Calculated properties

Compound, Symmetry, Method, Result, observed
chalcopyrite copper gallium telluride, I4̄2d, DFT-PBEsol, density 6.014 g/cm³; mean distance to the nearest neighbour 2.568 Å; lattice constant a 5.989 Å; lattice constant c 11.96 Å; mean distance from the Cu site to its 4 nearest neighbours 2.543 Å, "density 5.87 g/cm³ (chalcopyrite), a = 5.99 Å (298 K)"
Ni₅Co₄S₈, F4̄3m, DFT-PBE, density 5.26 g/cm³; energy above competing phases 21 meV/atom; cohesive energy 4.44 eV/atom; states at Fermi level 0.77 per eV per atom, -